DFT results

1. MgBe$_3$Te$_4$ [P$\bar{4}$m2]: r2SCAN+rVV10 net moment per formula unit 0.00 μB
2. Na$_4$MgGa$_2$SnO$_8$ [P2/m]: r2SCAN+rVV10 magnetic moment 0.00 μB per formula unit
3. Rb$_2$TlCdF$_6$ [I4/m]: r2SCAN meta-GGA total spin moment per formula unit 0.00 μB
4. L10 PdFe: PW91 total moment μ$_{tot}$ 3.29 μB per formula unit